Computed values

Q: What does r2SCAN + SOC give for Hg4TeSeS2 (I-42m) (remark: The undoped crystal's own electrons and holes change the coefficient by 10 μV/K or more up to 10¹⁹ per cm³ at 300 K, up to 10²⁰ at 600 K and up to 10²⁰ at 900 K, and the second set's often at heavier doping and lower temperature too. Those values, of which some even have their sign reversed, hang on the gap, and on giving electrons and holes the same relaxation time. r2SCAN usually makes a gap too narrow)?
A: The intrinsic Seebeck coefficient along the a axis at room temperature is -64 uV/K, the intrinsic Seebeck coefficient along the a axis at 600 K is -47 uV/K, the intrinsic Seebeck coefficient along the a axis at 900 K is -35 uV/K, the thermoelectric power of the undoped crystal parallel to the c axis at room temperature is -49 uV/K, the thermoelectric power of the undoped crystal parallel to the c axis at 600 K is -54 uV/K and the thermoelectric power of the undoped crystal parallel to the c axis at 900 K is -48 uV/K.